Calculated properties

1. LaCo2Al5 (Immm, orthorhombic): r²SCAN elastic constant (C11) 177 GPa, elastic constant (C12) 70.1 GPa, elastic constant (C13) 43.9 GPa, elastic constant (C22) 199 GPa, elastic constant (C23) 79.2 GPa, elastic constant (C33) 135 GPa
2. ThPdPH (P-6m2, hexagonal): r²SCAN nearest neighbours (Pd–H) 2.01 Å, nearest neighbours (Pd–P) 2.45 Å, nearest neighbours (Th–H) 2.45 Å
3. β-W, (110)-plane biaxial strain: +2.4%: GGA-PBEsol lowest optical phonon at the zone centre (negative if imaginary) 90.40 cm⁻¹
4. CdIn2SiO6 (R3, rhombohedral): GGA-PBEsol static dielectric constant 15
5. YB5O9 (P21/c, monoclinic): r²SCAN nearest neighbours (B–O) 1.36 Å, nearest neighbours (Y–O) 2.29 Å
6. Co6Ge2P (P-62m, hexagonal): r²SCAN states at the Fermi level 0.31 per eV per atom
7. NiP2O6 (C2/c, monoclinic), absolute temperature 600 K: r²SCAN+U frequency below which heat is carried (50%) 58 cm-1, frequency below which heat is carried (90%) 257 cm-1
8. (0 0 1) GdYGaHf3N3 surface (C2/m, monoclinic): r²SCAN surface energy 1.7 J/m²
9. BeZn4STe4 (I-4, tetragonal): r²SCAN lowest optical phonon at the zone centre (negative if imaginary) 69.96 cm⁻¹, mean electronic relative permittivity 7.248, long-wavelength refractive index (mean over directions) 2.692, birefringence (extraordinary less ordinary index) 0.013
10. Ta4TiCrFe2 (P4/mmm, tetragonal): MACE-MPA-0 (machine-learned potential) (remark: without LO-TO splitting) highest zone-center phonon 283 cm⁻¹
11. P42/mnm RuO2 (110)/P-6m2 GaSe (0001) stack: r²SCAN+rVV10 with HSE06 band edges (remark: this method failed a lab check: a barrier's change between two metals on one substrate) electron barrier 1.76 eV, hole barrier 0.0195 eV
12. SrZrF6 (Cmme): r²SCAN (remark: has imaginary modes) electronic permittivity 2.39, ionic permittivity 8.21, refractive index 1.55, birefringence 0.012, reflectance below the gap 0.046, electronic polarisability 8.34 Å³ per formula unit
13. Ba2Ag2ZnO2Se2 (I4/mmm, tetragonal): r²SCAN field gradient Vzz (Zn) 13.3 ×10²¹ V/m², field gradient's asymmetry (Zn) 0.00, quadrupole coupling size (Zn) 39.2 MHz, highest NQR line (Zn) 11.8 MHz, field gradient Vzz (O) 8.10 ×10²¹ V/m², field gradient's asymmetry (O) 0.42
14. Sr3Sc4O9 (R3, rhombohedral): r²SCAN electronic permittivity 4.01, ionic permittivity 27.7, refractive index 2.00, birefringence 0.045, reflectance below the gap 0.111, electronic polarisability 26.2 Å³ per formula unit
15. TaZn16 (Cmcm, orthorhombic): r²SCAN mean Bader basin volume (Ta) 16.2 Å³, mean Bader basin volume (Zn) 14.3 Å³
16. NaCrTiS4 (Cm, monoclinic): r²SCAN shifted to the HSE06 gap theoretical onset above band gap 0.05 eV, onset of direct absorption at 10 per μm 1.37 eV, direct absorption at 589 nm 19 per μm, efficiency of an ideal solar cell 0.5 μm thick by direct absorption 31.4 %